Computed values

With DFT (PBEsol), we obtain for intermetallic Mo3Ni (space group Pm-3m, cubic) a volume of the unit cell of 56.00 Å³, a number of formula units Z of 1 and a volume per atom of 14.00 Å³.

Calculations on ScAsO4 (space group Cmcm, orthorhombic) with r2SCAN meta-GGA yield a volume of the unit cell of 306.0 Å³ and a number of atoms in the cell of 24.

Calculations on Pt2Pd3Ge2Si3 (space group P3m1) with DFT (PBEsol) yield a volume of the unit cell of 166.0 Å³ and a number of atoms in the cell of 10.

With r2SCAN+rVV10, we obtain for AuSe2O5 (space group C2/c, monoclinic) a volume of the unit cell (32 atoms) of 477.4 Å³.